| Crystal | Space group | Method | Result |
|---|---|---|---|
| ZrPtZn | Cmcm | r²SCAN | average Bader volume per Zr atom 13.6 Å³; average Bader volume per Pt atom 24.3 Å³; average Bader volume per Zn atom 14.3 Å³ |
| Cs2YCuI6 | C2/m | r2SCAN+rVV10 | average Bader volume per Cs atom 40.5 Å³; average Bader volume per Y atom 15.9 Å³; average Bader volume per Cu atom 15.6 Å³; average Bader volume per I atom 49.1 Å³ |